Simulation summary

Co1 Ni2 Ti1 (space group P4/mmm)
functional: r²SCAN
magnetic moment per formula unit: 0.8 μB

LaNi4 (space group R-3m)
functional: GGA-PBEsol
remark: the magnetic order is undecided
magnetic moment per formula unit: 0.77 μB

Cu2 O2 Sr1 (space group I4₁/amd)
functional: r²SCAN
magnetic moment per formula unit: 0.00 μB

La5 N1 O2 S4 (space group C2/m)
functional: HSE
magnetic moment per formula unit: 0.00 μB

Bi1 Rh3 S6 (space group Pc)
functional: r2SCAN+rVV10
magnetic moment per formula unit: 0.00 μB

Ca1 Fe4 Ge4 Sr1 (space group Cmmm)
functional: HSE
remark: another spin order may be lower
magnetic moment per formula unit: 11.98 μB

Ca2Cu9Au (space group P-6m2)
functional: r²SCAN
magnetic moment per formula unit: 0.00 μB

F1 N1 Si1 (space group Pmn2₁)
functional: r2SCAN+rVV10
magnetic moment per formula unit: 0.00 μB

Ag1 Te1 Y4 (space group P2₁/m)
functional: r2SCAN+rVV10
remark: the magnetic order is undecided
magnetic moment per formula unit: 0.16 μB

Ce3 Ge1 In4 (space group I4/mcm)
functional: r2SCAN+rVV10
remark: the magnetic order is undecided
magnetic moment per formula unit: 0.97 μB

NiTeSe (space group P3m1)
functional: r²SCAN
magnetic moment per formula unit: 0.00 μB

K2Ag(SeO4)2 (space group C2/m)
functional: r²SCAN
magnetic moment per formula unit: 0.00 μB